DFT results

Crystal; Symmetry; Functional; Remark; Result
ZnEu₂BaO₅; Immm, orthorhombic; r2SCAN; -; total spin moment 12.00 μB/formula unit
CoIr₄Ta₃; P4/mmm, tetragonal; SOGGA; another spin order may be lower; total spin moment per formula unit 2.31 μB